Calculated properties

DFT-PBEsol predicts that tetragonal Au<sub>2</sub>MoTi<sub>5</sub> (space group P-4m2, No. 115) has a unit cell volume (8 atoms) of 126.9 Å³ and a volume per atom of 15.87 Å³.